PET-MAD, harmonic, on a structure that the potential relaxed and DFT didn't gives orthorhombic La1 Sb1 Te3 [Cmcm, No. 63] an edge ratio ν_high/ν_low of the lowest-lying vibrational band gap predicted by an ML potential (1 for a gapless spectrum) of 1, a zero-point energy from a machine-learned potential of 16.6 meV atom⁻¹ and a vibrational entropy at 298 K from a machine-learning potential of 241.0 J/(mol K).